Simulation summary

When the (110) surface of ScFeIrRh (space group F-43m) (6.5 Å film) is calculated with BLYP (remark: doubtful: it includes the strain energy of another functional's geometry), the γ_surf is 1.32 J/m2.
We ran HISS on the (100) surface of Zr4NiCu (space group I422) (9.8 Å film) (remark: doubtful: it includes the strain energy of another functional's geometry) and found that its γ_surf is 1.91 J/m2.
When a trigonal Zr6N(0001) slab (space group P-3m1, No. 164) is calculated with DFT-r2SCAN, the γ_surf is 1.89 J/m2.
When a monoclinic C5H10ErNO8(001) slab (space group P21, No. 4) (terminated by HO (out of CHO), with H, C (out of CHO) and H beneath) is calculated with r²SCAN+rVV10, the γ_surf is 0.27 J/m2.
When a tetragonal PtSi(001) slab (space group P4/nmm, No. 129) (Pt-terminated, with Si beneath) is calculated with DFT-r2SCAN, the γ_surf is 0.92 J/m2.
When a tetragonal KBa4Sb3O(110) slab (space group I4/mcm, No. 140) is calculated with r²SCAN+rVV10, the γ_surf is 0.67 J/m2.
When a triclinic NiAsO3(-111) slab (space group P1, No. 1) is calculated with r²SCAN+U (remark: may be polar), the γ_surf is 0.80 J/m2.
We ran DFT-r2SCAN on the (113) surface of Cu2In3Sn (space group Fmm2) and found that its γ_surf is 0.63 J/m2.
We ran DFT-r2SCAN on a CsCl-type PdIn(221) slab and found that its γ_surf is 1.03 J/m2.
We ran r²SCAN+rVV10 on a trigonal Cs8Rb9O4(01-13) slab (space group P-3, No. 147) and found that its γ_surf is 0.14 J/m2.
When the (20-1) surface of Hf3NiGe3 (space group C2/m) (no spin) is calculated with DFT-r2SCAN, the γ_surf is 1.53 J/m2.
When the (100) surface of BaLa2Th(BO3)4 (space group P-1) is calculated with DFT-r2SCAN, the γ_surf is 0.63 J/m2.
When the (100) surface of ThO(CO3) (space group Pmma) is calculated with r²SCAN+rVV10, the γ_surf is 0.60 J/m2.
We ran DFT-r2SCAN on a tetragonal ScCoGa5(001) slab (space group P4/mmm, No. 123) (no spin) and found that its γ_surf is 1.25 J/m2.
We ran DFT-r2SCAN on an orthorhombic NiCu3(012) slab (space group Pmmm, No. 47) (NiCu3-terminated, with NiCu3 beneath) and found that its γ_surf is 1.75 J/m2.
We ran r²SCAN+rVV10 on a monoclinic As2Se2S(201) slab (space group C2/m, No. 12) (Se-terminated, with S beneath) and found that its γ_surf is 0.20 J/m2.
We ran DFT-r2SCAN on a rhombohedral ZnWN2(0001) slab (space group R3m, No. 160) and found that its γ_surf is 1.79 J/m2.
We ran DFT-r2SCAN on a cubic Si16C15N(111) slab (space group I-43m, No. 217) and found that its γ_surf is 3.63 J/m2.
When a tetragonal ordered MgSe0.5Te0.5(110) slab (space group P4/mmm, No. 123) (14.3 Å film) is calculated with DFT (LDA) (remark: doubtful: it includes the strain energy of another functional's geometry), the γ_surf is 0.34 J/m2.
When the (104) surface of LaMnCoSi2 (space group P4/nmm) is calculated with DFT-r2SCAN, the γ_surf is 1.40 J/m2.
We ran DFT-r2SCAN on the (110) surface of Sc4PdAg3 (space group P4/mmm) (ending in Sc4PdAg3 over Sc4PdAg3) and found that its γ_surf is 1.24 J/m2.
We ran DFT-HSE06 on an orthorhombic La2Ni2Ga(110) slab (space group Cmmm, No. 65) (11.3 Å film) (remark: doubtful: it includes the strain energy of another functional's geometry) and found that its γ_surf is 1.09 J/m2.
We ran r²SCAN+rVV10 on an orthorhombic Al5Sb3Te3(010) slab (space group Pmm2, No. 25) and found that its γ_surf is 0.71 J/m2.
When the (101) surface of LiLaCu2Se3 (space group Pnma) is calculated with r²SCAN+rVV10, the γ_surf is 0.58 J/m2.
We ran DFT-r2SCAN on the (20-1) surface of IrGe2 (space group C2/m) (ending in Ge over Ge and Ir) and found that its γ_surf is 1.02 J/m2.
When the (110) surface of Pm3CO2 (space group C2/c) is calculated with DFT-r2SCAN, the γ_surf is 1.20 J/m2.
When a B20 CrSi(110) slab is calculated with DFT-r2SCAN, the γ_surf is 2.03 J/m2.
When an orthorhombic Mn2Cu(001) slab (space group Fddd, No. 70) is calculated with DFT-r2SCAN, the γ_surf is 1.46 J/m2.
We ran r²SCAN+rVV10 on a monoclinic Hf3TiGe7TcF32(010) slab (space group Cm, No. 8) and found that its γ_surf is 0.44 J/m2.
We ran PET-OMat-S+D3(BJ) (machine-learned potential) on a trigonal MgHgZn2Te4(11-20) slab (space group P3m1, No. 156) (6.6 Å film) and found that its γ_surf is 0.36 J/m2.
We ran r²SCAN+rVV10 on a monoclinic PbAs2Te4(111) slab (space group C2/c, No. 15) (remark: perhaps lowered by a distortion) and found that its γ_surf is 0.31 J/m2.
We ran DFT-r2SCAN on a tetragonal Ni13Pd5In6N4(101) slab (space group P4/mmm, No. 123) (no spin) and found that its γ_surf is 1.42 J/m2.